Simulation summary

crystal; symmetry; functional; result
perovskite ZrBaS3; Pnma, no. 62; r²SCAN; "unit cell volume 505.2 Å³; number of formula units Z 4; volume per atom 25.26 Å³"
orthorhombic intermetallic CoAg2Cu2; Fmmm, no. 69; MACE-MPA-0 (machine-learned potential); "volume of the conventional unit cell 285.1 Å³; number of atoms in the cell 20; volume per atom 14.26 Å³"
InSc2N3; P-3m1; LDA; "unit cell volume 68.28 Å³; number of atoms in the cell 6; volume per atom 11.38 Å³"
tetragonal thorium manganese antimonide ThMnSb2; P4/nmm, no. 129; r²SCAN; "conventional cell volume 202.2 Å³; number of atoms in the cell 8; volume per atom 25.27 Å³"